DFT results

Within r2SCAN+U, the neutral O vacancy in trirutile Ta₂VO₆ (site 4f at 0.31 0.31 0, O-rich) is found to have a formation energy of 6.9 eV.
The neutral Pt vacancy (site 1 of 4) in tetragonal ScFe₂Pt₉ (P4/mmm, #123) (24-atom cell, from the pure elements) was studied in PET-OMat-S (machine-learned potential) (remark: not the ground state), where its formation energy equals 1.8 eV.
The neutral O vacancy in NASICON-type AgSn₂(PO₄)₃ (site 36f at 0.03 0.21 0.19, O-rich) was studied in DFT (r2SCAN), where its formation energy equals 4.4 eV.
Neutral antisite Mo on the Nb sublattice in tetragonal TaNb₂Mo₅ (I4/mmm, #139) (32-atom cell, from the pure elements) was studied in DFT (PBEsol), where its formation energy equals 0.1 eV.
The neutral O vacancy in triclinic C₁₄H₁₃N₅OZn (P-1, #2) (O-rich) was studied in r2SCAN+rVV10, where its formation energy equals 3.8 eV.
Within DFT (r2SCAN), the neutral O vacancy in orthorhombic BaBiO(BO₃) (Pnma, #62) (site 4c at 0.42 0.25 0.58, O-rich) is found to have a formation energy of 3.4 eV.
Within rVV10, the neutral Br vacancy (1-fold site) in monoclinic TeBr₄ (tellurium tetrabromide) (C2/c, #15) (30-atom cell, Te-rich) (remark: doubtful: it relaxed to a cell whose proportions differ from the given one's by over 8%) is found to have a formation energy of 0.7 eV.
Within r2SCAN+rVV10, the neutral Tm vacancy in orthorhombic Tm₂Te₃ (thulium(III) telluride) (Fddd, #70) (site 16g at 0.12 0.12 0.38, Tm-rich) is found to have a formation energy of 6.2 eV.
The neutral Bi vacancy (site 1 of 3) in monoclinic RhAu₂Bi₄ (C2/m, #12) (28-atom cell, from the pure elements) was studied in r2SCAN+SOC (remark: doubtful: it includes the strain energy of another functional's geometry), where its formation energy equals 1.3 eV.
Neutral antisite Ni on the Cu sublattice (site 2 of 2) in tetragonal Sc₄NiCu₃ (P4/mmm, #123) (32-atom cell, from the pure elements) was studied in DFT (PBEsol), where its formation energy equals -0.5 eV.
Within DFT (PBEsol), a neutral Bi vacancy in LaBiO3 (R-3) (30-atom cell, from the pure elements) is found to have a formation energy of 4.1 eV.
The neutral Se vacancy (site 3 of 3) in orthorhombic W₂SSe₃ (Imm2, #44) (24-atom cell, from the pure elements) was studied in r2SCAN+rVV10, where its formation energy equals 3.1 eV.